Calculated properties

According to r²SCAN+rVV10, Sr5Bi3O [I4/mcm] has a magnetization M of 0.00 μB per atom.